Task: estimate the r²SCAN+rVV10 with HSE06 band edges result for V_{S} in Ga₂TeS₄ (space group I4/m) (in the growth that favours it most).
Answer: formation energy with Fermi level at valence band top (charge -4) 11.07 eV

Task: estimate the r²SCAN+rVV10 result for a rhombohedral AlF₃(11-20)/hexagonal Ru(10-10) junction (remark: this method missed its lab check).
Answer: static permittivity of the film's bulk crystal along the normal 4.74 and electronic permittivity of the film's bulk crystal along the normal 1.98

Task: estimate the r²SCAN result for TaSb₂ (space group C2/m).
Answer: states at the Fermi level 0.11 per eV per atom

Task: estimate the r²SCAN result for BaPbSO₆ (space group P312).
Answer: lowest optical phonon at the zone centre (negative if imaginary) 69.05 cm⁻¹, mean electronic relative permittivity 3.926, long-wavelength refractive index (mean over directions) 1.982 and birefringence (extraordinary less ordinary index) -0.328